Calculated properties

Q: What does HSE06 + spin-orbit coupling give for holes in Pb1 Sn3 Te4 (space group #221)?
A: The thermoelectric power (TEP) at room temperature with doping of 1e+18 per cubic centimetre is -11 uV/K, the thermoelectric power (TEP) at room temperature with doping of 1e+19 per cubic centimetre is 34 uV/K, the thermoelectric power (TEP) at room temperature with doping of 1e+20 per cubic centimetre is 60 uV/K and the thermoelectric power (TEP) at room temperature with doping of 1e+21 per cubic centimetre is 36 uV/K.

Q: What does r2SCAN + spin-orbit coupling give for electrons in scheelite-type rubidium perrhenate?
A: The thermoelectric power (TEP) at room temperature with doping of 1e+18 per cubic centimetre is -637 uV/K, the thermoelectric power (TEP) at room temperature with doping of 1e+19 per cubic centimetre is -439 uV/K, the thermoelectric power (TEP) at room temperature with doping of 1e+20 per cubic centimetre is -247 uV/K and the thermoelectric power (TEP) at room temperature with doping of 1e+21 per cubic centimetre is -95 uV/K.

Q: What does HSE06 + spin-orbit coupling give for holes in shandite Co3InSnS2?
A: The thermoelectric power (TEP) at room temperature with doping of 1e+18 per cubic centimetre is 397 uV/K, the thermoelectric power (TEP) at room temperature with doping of 1e+19 per cubic centimetre is 237 uV/K, the thermoelectric power (TEP) at room temperature with doping of 1e+20 per cubic centimetre is 132 uV/K and the thermoelectric power (TEP) at room temperature with doping of 1e+21 per cubic centimetre is 41 uV/K.

Q: What does r2SCAN + spin-orbit coupling give for electrons in LiTaO3 (space group P-1) (remark: The electrons are so heavy that they may hop rather than move in bands, which the calculation assumes)?
A: The thermoelectric power (TEP) at room temperature with doping of 1e+18 per cubic centimetre is -788 uV/K, the thermoelectric power (TEP) at room temperature with doping of 1e+19 per cubic centimetre is -590 uV/K, the thermoelectric power (TEP) at room temperature with doping of 1e+20 per cubic centimetre is -392 uV/K and the thermoelectric power (TEP) at room temperature with doping of 1e+21 per cubic centimetre is -196 uV/K.

Q: What does r2SCAN + spin-orbit coupling give for holes in As2 Ca2 Mg1 (space group #36)?
A: The thermoelectric power (TEP) at room temperature with doping of 1e+18 per cubic centimetre is 480 uV/K, the thermoelectric power (TEP) at room temperature with doping of 1e+19 per cubic centimetre is 288 uV/K, the thermoelectric power (TEP) at room temperature with doping of 1e+20 per cubic centimetre is 131 uV/K and the thermoelectric power (TEP) at room temperature with doping of 1e+21 per cubic centimetre is 48 uV/K.

Q: What does HSE06 + spin-orbit coupling give for holes in CsSn2Cl5 (space group I4/mcm)?
A: The thermoelectric power (TEP) at room temperature with doping of 1e+18 per cubic centimetre is 689 uV/K, the thermoelectric power (TEP) at room temperature with doping of 1e+19 per cubic centimetre is 491 uV/K, the thermoelectric power (TEP) at room temperature with doping of 1e+20 per cubic centimetre is 294 uV/K and the thermoelectric power (TEP) at room temperature with doping of 1e+21 per cubic centimetre is 109 uV/K.

Task: estimate the HSE result for electrons in In1 Mg1 Sm1 (space group #189).
Answer: thermoelectric power (TEP) at room temperature with doping of 1e+18 per cubic centimetre -11 uV/K, thermoelectric power (TEP) at room temperature with doping of 1e+19 per cubic centimetre -11 uV/K, thermoelectric power (TEP) at room temperature with doping of 1e+20 per cubic centimetre -10 uV/K and thermoelectric power (TEP) at room temperature with doping of 1e+21 per cubic centimetre -15 uV/K

Q: What does r2SCAN + spin-orbit coupling give for holes in HgCd2S3 (space group Cc) (remark: The undoped crystal's own electrons and holes change the coefficient by 10 μV/K or more up to 10¹⁸ per cm³ at 900 K, and the second set's often at heavier doping and lower temperature too. Those values hang on the gap, and on giving electrons and holes the same relaxation time. r2SCAN usually makes a gap too narrow. HSE06 gives these bands a gap of 1.51 eV)?
A: The thermoelectric power (TEP) at room temperature with doping of 1e+18 per cubic centimetre is 592 uV/K, the thermoelectric power (TEP) at room temperature with doping of 1e+19 per cubic centimetre is 394 uV/K, the thermoelectric power (TEP) at room temperature with doping of 1e+20 per cubic centimetre is 204 uV/K and the thermoelectric power (TEP) at room temperature with doping of 1e+21 per cubic centimetre is 63 uV/K.